{"compound": "AgBi2Se4", "space_group": "C2/m", "method": "r²SCAN+rVV10", "Ag-4d N(EF) per eV per Ag atom": 0.57, "Bi-6s N(EF) per eV per Bi atom": 0.13, "Bi-6p N(EF) per eV per Bi atom": 0.10, "Se-4p N(EF) per eV per Se atom": 0.88}
{"compound": "Sr3Cu4Al2", "space_group": "C2/m", "method": "r2SCAN meta-GGA", "Sr-4d N(EF) per eV per Sr atom": 0.51, "Cu-3d N(EF) per eV per Cu atom": 0.11, "Al-3p N(EF) per eV per Al atom": 0.76}
{"compound": "EuOs4Sb12", "space_group": "Im-3", "method": "r²SCAN+rVV10", "Eu-5d N(EF) per eV per Eu atom": 0.18, "Eu-4f N(EF) per eV per Eu atom": 1.15, "Os-5d N(EF) per eV per Os atom": 1.10, "Sb-5s N(EF) per eV per Sb atom": 0.017, "Sb-5p N(EF) per eV per Sb atom": 0.56}
{"compound": "Ba2NiAs3", "space_group": "Fmmm", "method": "r²SCAN+rVV10", "Ba-5d N(EF) per eV per Ba atom": 0.32, "Ni-3d N(EF) per eV per Ni atom": 0.97, "As-4s N(EF) per eV per As atom": 0.039, "As-4p N(EF) per eV per As atom": 0.63}